Simulation summary

Q: What does r2SCAN+U give for Cu6CoF12 (P-1, #2)?
A: The elastic constant (C44) is 33.2 GPa, the elastic constant (C55) is 19.4 GPa, the elastic constant (C66) is 26.6 GPa, the elastic constant (C14) is 5.0 GPa, the elastic constant (C15) is 3.2 GPa and the elastic constant (C16) is 3.0 GPa.

Q: What does r2SCAN+rVV10 give for MoSiO5 (I4mm)?
A: The volume is 14.5 Å³ per atom.

Q: What does r2SCAN give for V2Mn3Ga (Cmmm, #65)?
A: The quadrupole coupling size (Ga) is 16.5 MHz and the highest NQR line (Ga) is 8.35 MHz.

Q: What does HSE06 give for amorphous (Ta2O5)0.321(SiO2)0.473(Al2O3)0.206 (remark: a learned potential made the glass)?
A: The computed gap with tail states is 5.068 eV.

Task: estimate the r2SCAN+rVV10 result for amorphous SnO2–ZnO (70 mol% SnO2, 30 mol% ZnO) (remark: a learned potential made the glass; this method failed its lab check; its conductivities tend to be low).
Answer: Allen-Feldman thermal conductivity (100 K) 0.449 W/(m K), Allen-Feldman thermal conductivity (150 K) 0.596 W/(m K), Allen-Feldman thermal conductivity (200 K) 0.698 W/(m K), Allen-Feldman thermal conductivity (250 K) 0.768 W/(m K), Allen-Feldman thermal conductivity (400 K) 0.877 W/(m K) and Allen-Feldman thermal conductivity (500 K) 0.910 W/(m K)

Q: What does r2SCAN give for La4Ga2P (C2/m, #12)?
A: The nearest neighbours (Ga–Ga) is 2.65 Å and the nearest neighbours (La–P) is 2.92 Å.

Task: estimate the r2SCAN result for Nb4AlSb2 (I4/mcm, #140).
Answer: states at the Fermi level per eV per atom of its element (Nb 4d) 0.41, states at the Fermi level per eV per atom of its element (Al 3p) 0.016, states at the Fermi level per eV per atom of its element (Sb 5s) 0.009 and states at the Fermi level per eV per atom of its element (Sb 5p) 0.12

Task: estimate the r2SCAN result for CaO2 (Immm, #71).
Answer: vibrational free energy (50 K) 61 meV/atom, vibrational free energy (100 K) 60 meV/atom, vibrational free energy (200 K) 51 meV/atom, vibrational free energy (298 K) 34 meV/atom, vibrational free energy (600 K) -56 meV/atom and vibrational free energy (1000 K) -232 meV/atom

Task: estimate the r2SCAN result for monoclinic RbTaO3 (C2/m).
Answer: bulk modulus 76 GPa

Task: estimate the r2SCAN+rVV10 result for GaGeAsS (P3m1) (at 600 K).
Answer: cubic forces at classical thermal displacements percent of harmonic 23, four phonon percent of heat carrying phonons scattering 15 and tunnelling percent of conductivity 1

Q: What does r2SCAN+U give for Ti4V2O9 (Cc, #9)?
A: The mean Bader charge (Ti) is 2.18 e, the mean Bader charge (V) is 1.62 e and the mean Bader charge (O) is -1.33 e.

Task: estimate the r2SCAN result for Sc2PtZn16 (R3m, #160).
Answer: width of hyperbolic range 0.00 eV and mean interband ε2 from 800 to 2500 nm 53